DFT results

Na4NpS5 in I4/m / r2SCAN / unit cell volume (20 atoms): 443.2 Å³ / volume per atom: 22.16 Å³
orthorhombic InScN2 in Pmma / PBEsol / unit cell volume: 110.8 Å³ / number of formula units Z: 2